Within GGA-PBEsol, InGa3N2As2 (space group P3m1) is found to have a volume of the unit cell of 142.0 Å³, a number of formula units Z of 1 and a volume per atom of 17.75 Å³. Ni2Ge3O8 (space group C2/m) was studied in r2SCAN+rVV10, where its volume of the unit cell equals 261.3 Å³, its number of atoms in the cell equals 26 and its volume per atom equals 10.05 Å³. Within r²SCAN, LiAl2In3S4Se4 (space group P-4) is found to have a volume of the unit cell (14 atoms) of 351.3 Å³. Zn2InGa3 (space group C2/m) was studied in r²SCAN, where its volume of the unit cell (24 atoms) equals 471.6 Å³.